DFT results

| crystal | symmetry | method | lowest photon energy with direct absorption coefficient α<sub>dir</sub> ≥ 10 μm⁻¹ [eV] | linear absorption coefficient (direct transitions, 589 nm) [per μm] | photovoltaic efficiency limit of a 0.5 μm film from direct optical transitions [%] |
|---|---|---|---|---|---|
| cubic F6 Ni3 O6 Sb4 | No. 217 | r²SCAN+U shifted to the HSE06 gap | 5.09 | 0.00 | 0.0 |
| Fr2RbAlCl6 | Fm-3m | r²SCAN+rVV10 shifted to the HSE06 gap | 7.27 | 0.00 | 0.0 |